- orthorhombic TiRuSi (space group Pnma): BEEF-vdW cell volume (Z = 4) 175.0 Å³, volume per atom 14.58 Å³
- ZnSbTe (space group Pmn21): r2SCAN+SOC unit cell volume 160.8 Å³, number of atoms in the cell 6
- trigonal TaMoSi2C4 (space group P3m1): PET-OMat-S (machine-learned potential) volume of the unit cell (Z = 1) 95.96 Å³
- monoclinic Sr2ZnO3 (space group C2/c): r²SCAN cell volume V (Z = 8) 723.4 Å³, volume per atom 15.07 Å³
- B2 PdCu: r²SCAN unit cell volume 26.46 Å³, number of atoms in the cell 2, volume per atom 13.23 Å³
- rhombohedral Ca4In3 (space group R-3): PBEsol volume of the conventional unit cell (hexagonal axes, 42 atoms) 1198 Å³
- CsZr2F9 (space group I-42m): r2SCAN+rVV10 cell volume 841.4 Å³, number of atoms in the cell 48, volume per atom 17.53 Å³
- Na4HfMo4O16 (space group I41/a): r²SCAN unit-cell volume 1411 Å³, number of formula units Z 4
- L10 AuCu (space group P4/mmm): r²SCAN unit-cell volume 29.06 Å³, number of formula units Z 1
- KTlPb (space group P4/nmm): r²SCAN volume of the conventional unit cell (Z = 2) 219.2 Å³
- rhombohedral InGa5BAs7 (space group R3m): HSE06 volume of the conventional unit cell (hexagonal axes, Z = 3) 939.3 Å³
- Ge2TeSe (space group Pm): r2SCAN+rVV10 volume of the conventional unit cell 101.9 Å³, number of formula units Z 1
- monoclinic Tl2Sn2S3 (space group C2/c): r2SCAN+rVV10 conventional cell volume 763.3 Å³, number of formula units Z 4, volume per atom 27.26 Å³
- chalcopyrite BeSiAs2: HSE06+D3 cell volume V (16 atoms) 289.9 Å³
- CaLaMg2Si2 (space group P4mm): r²SCAN cell volume V (6 atoms) 142.9 Å³, volume per atom 23.81 Å³
- rhombohedral V3RuTe6 (space group R-3): PET-OMat-S (machine-learned potential) (remark: not the ground state) volume of the unit cell (hexagonal axes) 717.0 Å³, number of atoms in the cell 30
- tetragonal Pd5TlAs (space group P4/mmm): r²SCAN cell volume 115.7 Å³, number of formula units Z 1
- monoclinic BaCaLaNbO6 (space group Cm): SevenNet-0+D3(BJ) (machine-learned potential) cell volume (20 atoms) 306.7 Å³
- orthorhombic mercuric sulfate (space group Pmn2_1): BLYP cell volume V 185.6 Å³, number of atoms in the cell 12
- Sr2ZrTiO6 (space group P4mm): SevenNet-0 (machine-learned potential) cell volume 137.8 Å³, number of formula units Z 1
- hexagonal sodium antimonide (space group P6_3/mmc): LDA cell volume 217.6 Å³, number of atoms in the cell 8, volume per atom 27.21 Å³
- cubic V3Te (space group Pm-3n): PBEsol unit cell volume (8 atoms) 114.2 Å³, volume per atom 14.27 Å³
- CdTlIn3As4Se (space group R3m): PBE cell volume (hexagonal axes) 905.0 Å³, number of formula units Z 3, volume per atom 30.17 Å³
- tetragonal Mg4NiCu (space group I422): PBEsol cell volume V (12 atoms) 205.6 Å³
- La2AgSi (space group Fm-3m): r²SCAN cell volume (Z = 4) 426.7 Å³, volume per atom 26.67 Å³
- orthorhombic Sr4FeO5 (space group Cmcm): r2SCAN+rVV10 cell volume 646.0 Å³, number of formula units Z 4
- ScGeBiTe4 (space group R3m): LDA unit cell volume (hexagonal axes) 605.1 Å³, number of atoms in the cell 21
- monoclinic Fe3Pt4Ni2 (space group C2/m): PBEsol unit cell volume (18 atoms) 233.6 Å³, volume per atom 12.98 Å³
- CaFePN (space group P4/nmm): PET-OMat-S (machine-learned potential) unit-cell volume (Z = 2) 108.4 Å³
- tetragonal Nb2Ta2GeSi (space group P4mm): LDA conventional cell volume (6 atoms) 97.78 Å³
- B4NP2Sb (space group Pmm2): PET-MAD-S 1.6 (machine-learned potential) unit cell volume 92.88 Å³, number of atoms in the cell 8
- monoclinic barium tellurite (space group P2_1/m): r2SCAN+rVV10 unit-cell volume 183.2 Å³, number of atoms in the cell 10